Simulation summary

[DFT-r2SCAN] Ag4PaF10 (space group No. 87): density of states at the Fermi energy including spin-orbit interaction = 0.74 per eV per atom
[DFT-r2SCAN] Ca3SbBO3 (space group No. 194): bulk modulus B0 = 67 GPa
[phonons at Γ and the response to a field (r²SCAN)] Cu2In2TeS3 (space group No. 5): AMSET input static dielectric constant ε0 = 13.2, effective POP energy = 31 meV
[DFT-r2SCAN] Pt12Ga3Si (space group No. 123): unscreened free-electron (Drude) plasma energy = 3.28 eV, lowest principal unscreened plasma frequency = 3.22 eV, energy of the lowest plasmon mode = 21.24 eV, solar absorptance of an opaque sample = 41 %, T_vis of a 10 nm film = 9 %, width of the energy range where the principal components of Re ε differ in sign = 0.00 eV
[DFT-r2SCAN] MoN2 (space group P-6m2), interstitial Mg: relaxation volume of one Mg interstitial = 11.8 Å^3, change in the cell's net magnetic moment due to a single magnesium interstitial = 0.00 μB
[DFT-r2SCAN] Sc3Pt2Zn (space group No. 164): E_form = -1.03 eV atom⁻¹
[DFT-r2SCAN] 3C-SiC (remark: signs depend on the cell's orientation): r41^el = -0.89 pm/V
[DFT-r2SCAN] GaPO4 (space group No. 12), constrained to the GaVO4 lattice: average electron effective mass = 0.29 m₀
[DFT-HSE06] amorphous Si3N4, Se on Si's site, mean over sites (remark: this method failed its lab check in oxides; a learned potential made the glass; only 1 of 6 sites gave a value): defect U_eff, charge state 0 = 2.44 eV
[r²SCAN+SOC] Ti2VAl2 (space group No. 38): V orbital moment for magnetization along the b axis = -0.015 μB, V orbital moment for magnetization along the c axis = -0.014 μB
[r²SCAN+U shifted to the HSE06 gap] orthorhombic GdCoO3: zero-frequency electronic refractive index = 2.37, high-frequency relative permittivity = 5.62, RI at 589 nm = 2.49, Δn(λ → ∞) = 0.025, refractive-index anisotropy at 589 nm = 0.034, Abbe coefficient = 14
[DFT-r2SCAN] WNiRhIr (space group No. 119): unscreened free-electron (Drude) plasma energy = 4.96 eV, lowest principal unscreened plasma frequency = 4.72 eV, solar absorptance of an opaque sample = 37 %, T_vis of a 10 nm film = 13 %, width of the energy range where the principal components of Re ε differ in sign = 0.00 eV, interband ε2 averaged over 800–2500 nm = 44
[r²SCAN+SOC] Cu3VTeS3 (space group R3m), holes (remark: The undoped crystal's own electrons and holes change the coefficient by 10 μV/K or more up to 10¹⁸ per cm³ at 900 K, and the second set's often at heavier doping and lower temperature too. Those values hang on the gap, and on giving electrons and holes the same relaxation time. r2SCAN usually makes a gap too narrow. HSE06 gives these bands a gap of 1.56 eV): thermoelectric power at 600 K and a carrier density of 1e+18 cm⁻³ = 572 μV/K, thermoelectric power at 600 K and a carrier density of 1e+19 cm⁻³ = 378 μV/K, thermoelectric power at 600 K and a carrier density of 1e+20 cm⁻³ = 210 μV/K, thermoelectric power at 600 K and a carrier density of 1e+21 cm⁻³ = 103 μV/K
[SevenNet-l3i5 (machine-learned potential)] Ta3W2Cu (space group P4/mmm): bulk modulus B0 = 221 GPa
[DFT-PBEsol] Lu4PtCd (space group No. 216), neutral Cd vacancy, 24-atom cell, μi = μi(pure element): formation energy = 2.05 eV
[DFT-r2SCAN] Sr3MgSi8 (space group No. 155), (0001)-oriented surface: electron work function = 4.06 eV
[DFT-r2SCAN] amorphous 80.8ZnO–15.5WO3–3.6In2O3 (mol%) (remark: a learned potential made the glass): εs = 15.415
[DFT-r2SCAN] LaNi2Si3 (space group No. 139): cell volume per atom = 16.3 A^3/atom
[DFT-r2SCAN] Ti3Mo13 (space group Amm2), (001) surface: surface energy σ = 2.84 J/m^2
[DFT-r2SCAN] Ta6CN (space group P-31c): L* = 78, CIELAB red-green coordinate a* = -1, CIELAB b* = -1, CIELAB chroma = 1
[MACE-MPA-0 (machine-learned potential)] Ag3As (space group Pmmn): bulk modulus B0 = 76 GPa
[DFT-r2SCAN] Sr2PdPuO6 (space group No. 148): magnetization = 0.34 T
[GFN1-xTB (tight binding)] In5PAs3Sb (space group No. 160) (remark: without LO-TO splitting): maximum zone-center phonon frequency (no LO-TO splitting) = 331 cm⁻¹
[r²SCAN+SOC] PbHgS2 (space group No. 166): SOC-induced valence-band spin splitting = 0.00 meV, spin-splitting parameter α of the valence band = 0.00 eV Å, spin splitting of the conduction band = 0.00 meV, conduction-band spin-splitting coefficient α = 0.00 eV Å
[derived from AMSET without the carriers' screening of phonons (r²SCAN's bands fitted to HSE06's, with spin-orbit coupling), and from the phonons' Boltzmann equation (r²SCAN+rVV10)] HgZn4S5 (space group No. 160): maximum p-type thermoelectric figure of merit at 600 K (κL scaled from 300 K) = 0.204
[DFT-PBEsol] La4Ni3Pb4 (space group No. 146), La-site K (7-fold site), 1-in-12 replacement: mean density of states in a window of roughly ±0.4 eV centred on EF = 0.734 states/eV per atom
[DFT-r2SCAN] CaZnCl4 (space group I41/a): energy separation between the two highest valence bands = 0.00 eV
[DFT-r2SCAN] TaW7 (space group No. 229), manganese dissolved at low concentration (remark: it replaces Ta; with a chemical potential of -0.45 eV for the replaced atom): solution energy relative to the elemental solute = 0.90 eV
[r²SCAN+U] BiNiTaO6 (space group No. 102): magnitude of CQ(Ni) = 6.21 MHz, highest Ni NQR frequency = 3.23 MHz, EFG tensor eigenvalue Vzz for Ta = -11.7 ×10²¹ V/m², ηQ(Ta) = 0.63, magnitude of CQ(Ta) = 895 MHz, highest Ta NQR frequency = 184 MHz
[DFT-r2SCAN] LiEu3O4 (space group No. 62): bulk modulus B0 = 99 GPa
[r²SCAN+rVV10] K4Na2SbAs (space group No. 187): mn* parallel to the (001) plane = 0.16 m₀, conduction-band effective mass along c = 0.18 m₀
[r²SCAN+rVV10] Hf-terminated SrHfO3(101) (orthorhombic perovskite structure) covered by Mg(0001) (remark: this method failed a lab check: a work of adhesion's change between two substrates): work of interfacial separation per unit area = 0.960 J/m^2, work of adhesion (lesser of the work of separation and twice the metal surface energy) = 0.958 J/m^2, Young–Dupré contact angle = 63.7 degrees